First-principles data

We ran r²SCAN+rVV10 on Fr2TaOF5 (I4mm) and found that its incompressibility is 18 GPa, its modulus of rigidity (G) is 5 GPa and its Young's modulus (Y) is 15 GPa.

When Mn2BeB2 (P4/mbm) is calculated with DFT-r2SCAN, the incompressibility is 301 GPa, the modulus of rigidity (G) is 242 GPa and the Young's modulus (Y) is 572 GPa.

When YAgTe2 (P-3m1) is calculated with r²SCAN+rVV10, the incompressibility is 55 GPa, the modulus of rigidity (G) is 21 GPa and the Young's modulus (Y) is 57 GPa.

When LiBaBi (P6₃/mmc) is calculated with DFT-r2SCAN, the incompressibility is 29 GPa, the modulus of rigidity (G) is 23 GPa and the Young's modulus (Y) is 55 GPa.

We ran r²SCAN+rVV10 on GaTh3Se3 (Pm-3m) and found that its incompressibility is 84 GPa, its modulus of rigidity (G) is 40 GPa and its Young's modulus (Y) is 103 GPa.

We ran DFT-PBEsol on NaRhAs (P2₁/c) and found that its incompressibility is 68 GPa, its modulus of rigidity (G) is 31 GPa and its Young's modulus (Y) is 81 GPa.

When Sr₂Y₅As₅ (I4/mmm) is calculated with r²SCAN+rVV10, the incompressibility is 51 GPa, the modulus of rigidity (G) is 32 GPa and the Young's modulus (Y) is 80 GPa.